DFT results

hcp Hf [P6₃/mmc]
functional: DFT (r2SCAN)
root-mean-square Fermi velocity: 0.51 ×10⁶ m/s
ω_log: 11 meV
root-mean-square phonon energy ħω_2 weighted by electron–phonon coupling: 12 meV
Eliashberg function moment 2∫ω α²F(ω) dω: 60 meV²
median phonon energy weighted by α²F(ω)/ω: 11 meV
high-energy cut-off of the phonon spectrum: 20 meV

rhombohedral Bi, +3% uniaxial strain along [1-100]
functional: hybrid DFT (HSE06)
calculated band-gap energy: 0.0 eV
observed: unstrained Bi (R-3m): smallest direct gap = 0.01 eV (0 K, L-point gap of a semimetal, indirect band overlap)

Ca2IrH5 [I4mm]
functional: hybrid DFT (HSE06)
calculated minimum direct energy gap: 1.577 eV

Rb₂UPuSe₆ [Fm-3m]
functional: r2SCAN+rVV10
Bader partial charge averaged over Rb sites: 0.84 e
Bader partial charge averaged over U sites: 1.99 e
Bader partial charge averaged over Pu sites: 1.79 e
Bader partial charge averaged over Se sites: -0.91 e